First-principles data

La3GaN (Pm-3m, No. 221)
functional: DFT-r2SCAN
total spin moment per formula unit: 0.00 μB

GdAu2Zn (Fm-3m, No. 225)
functional: DFT-r2SCAN
total spin moment per formula unit: 7.31 μB

PtBeAl3 (P3m1, No. 156)
functional: DFT-PBE
total spin moment: 0.00 μB per formula unit

Sc3RhZn2 (Cmmm, No. 65)
functional: DFT-r2SCAN
magnetic moment per formula unit: 0.00 μB

K2Fe2Ge2O7 (Cm, No. 8)
functional: PBE+U
remark: another spin order may be lower
magnetic moment: 8.00 μB/formula unit

MgFePd6 (P4/mmm)
functional: DFT (LDA)
net magnetic moment: 3.93 μB per formula unit

KBa4Nb3S12 (P6_3, No. 173)
functional: DFT-r2SCAN
total spin moment: 0.00 μB per formula unit

Ba2BiCuSe4 (Amm2, No. 38)
functional: r2SCAN+rVV10
total magnetic moment per formula unit: 0.00 μB

Ni2PdAl (P4/mmm, No. 123)
functional: DFT (LDA)
magnetic moment: 0.00 μB/formula unit

Sc3Hf4N8 (R-3m, No. 166)
functional: DFT-r2SCAN
total spin moment: 0.00 μB/formula unit

FeCo2Ni (P4/mmm)
functional: RPBE
magnetic moment per formula unit: 6.31 μB

MgWO4 (P-1, No. 2)
functional: r2SCANh
magnetic moment: 0.00 μB per formula unit

Ba2BiCoO5 (P2_1, No. 4)
functional: r2SCAN+U
total magnetic moment per formula unit: 0.00 μB

Ti3MnFe4Co4AlSi3 (P4/mmm)
functional: DFT-r2SCAN
remark: the magnetic order is undecided
magnetic moment per formula unit: 6.00 μB

Cu2Co3PtAl2 (Pmmm)
functional: HISS
remark: another spin order may be lower
total magnetic moment per formula unit: 5.29 μB

Hf8GeSi7 (P-1, No. 2)
functional: DFT-r2SCAN
total magnetic moment: 0.00 μB per formula unit

YMnAu4 (P4/mmm, No. 123)
functional: DFT-r2SCAN
net magnetic moment: 0.00 μB per formula unit

Ca3PbS4 (Pmmm, No. 47)
functional: DFT-HSE06
total magnetic moment per formula unit: 0.00 μB

Mn5Ni (P4/mmm, No. 123)
functional: DFT (LDA)
remark: doubtful
magnetic moment: 0.00 μB per formula unit

Zr2PtAs2 (P63/mmc)
functional: DFT-r2SCAN
total spin moment per formula unit: 0.00 μB

K3LaF6 (P2_1/c, No. 14)
functional: DFT-PBE
total spin moment: 0.00 μB/formula unit

KB4CN3 (P-6m2, No. 187)
functional: DFT-r2SCAN
net moment per formula unit: 0.00 μB

Ce2Rh2O7 (Fd-3m, No. 227)
functional: DFT-r2SCAN
magnetic moment: 0.00 μB/formula unit

U2Ni2Sn (P4/mbm, No. 127)
functional: DFT-r2SCAN
magnetic moment: 0.00 μB per formula unit

CoNi2Cu2 (C2, No. 5)
functional: DFT-r2SCAN
remark: another spin order may be lower
total spin moment per formula unit: 2.89 μB

V2CAs MAX phase
functional: r2SCANh
magnetic moment per formula unit: 0.00 μB

V2NiBeSi2 (P-4m2, No. 115)
functional: r2SCAN+rVV10
total magnetic moment per formula unit: 0.00 μB

Y3NpSb4 (Pm-3m, No. 221)
functional: DFT-PBEsol
remark: another spin order may be lower
net moment per formula unit: 3.94 μB

Y2PtGe (Amm2, No. 38)
functional: DFT-r2SCAN
net magnetic moment: 0.00 μB/formula unit

V3O5 (Cmcm, No. 63)
functional: DFT-r2SCAN
magnetic moment: 5.00 μB per formula unit

Li2CuPO4 (Pmn2_1, No. 31)
functional: DFT-HSE06
magnetic moment: 0.00 μB/formula unit

MgGa3 (Pm-3m)
functional: DFT-r2SCAN
magnetic moment: 0.00 μB per formula unit